Simulation summary

formula; space group; case; method; remark; result
tetragonal Cu4 Rb1 Se3; P4/mmm; -; DFT (r2SCAN); -; formation energy from the elements -0.45 eV per atom
Sn(SO3)2; P21/c; O vacancy, site 4e at 0.27 0.16 0.21, in the growth that favours it most; r2SCAN with HSE06 band edges; -; "E_form at the VBM (q = +2) -1.15 eV; E_form at the VBM (q = +1) -0.21 eV; E_form at the VBM (q = 0) 1.58 eV; E_form at the VBM (q = -1) 4.69 eV; E_form at the VBM (q = -2) 8.29 eV"
cubic Rb2Te; -; -; r2SCAN+rVV10; -; "Bader volume averaged over Rb sites 33.3 Å³; Bader volume averaged over Te sites 69.8 Å³"
SrRh2F11; I4/mcm; (112) surface, ending in F over 2 F, 2 F and Rh, from the bulk band edges; DFT (r2SCAN); -; surface electron affinity χ 7.88 eV
monoclinic Nb3 O20 Ta1 V4; Pm; -; DFT (r2SCAN); -; "energy above the hull (EAH) 0.0 meV atom⁻¹; atomization energy per atom 6.42 eV per atom; volumetric mass density 3.54 g/cc; heat of formation with spin-orbit effects included -2.746 eV per atom"
monoclinic C7H7MgNO6; C2/c; -; r2SCAN+rVV10; -; "first-neighbor distance r(H–O) 0.98 Å; first-neighbor distance r(H–C) 1.08 Å; first-neighbor distance r(C–O) 1.26 Å; first-neighbor distance r(N–C) 1.34 Å; first-neighbor distance r(C–C) 1.39 Å; first-neighbor distance r(Mg–O) 2.02 Å"
tetragonal Al1 Cr1 Ni1 O4; P4_1; -; DFT (r2SCAN); -; "Curie–Weiss temperature -224 K; width of the magnon spectrum 70 meV"
largely disordered LuRu/amorphous ZrO2 gate stack, interfacial oxygen 2 nm⁻²; -; -; r2SCAN with HSE06 band edges; "a learned potential made the glass; doubtful"; ΦBp 4.124 eV
Rb6SnBr8; R-3; -; r2SCAN+rVV10 shifted to the HSE06 gap; -; "refractive index in the long-wavelength limit 1.76; high-frequency dielectric constant 3.11; refractive index at a wavelength of 589 nm 1.82; static electronic birefringence 0.004; Δn(589 nm) 0.005; νd 20"
tetragonal B2 In1 Rh5 Sc2; P4/mbm; -; DFT (r2SCAN); -; "free-carrier plasma energy without interband screening 2.61 eV; minimum Drude plasma frequency over polarization directions 2.07 eV; lowest plasmon energy 13.38 eV; solar absorptivity of the opaque material 47 %; VLT (10 nm film) 24 %; spectral width of the hyperbolic regime 0.00 eV"
tetragonal Hg1 Mg1 P4 Sn2; I-4; temp. 300 K; r2SCAN+rVV10; -; "cubic anharmonic force as a percentage of the harmonic force at classical thermal displacements 18; percentage contribution of four-phonon processes to the scattering of heat-carrying phonons 21; percentage of κ_lat carried by phonon coherences 1"
orthorhombic Ca1 N3 Si1 Ti3 V1; Cmcm; -; DFT (r2SCAN); -; formation energy from the elements -1.40 eV per atom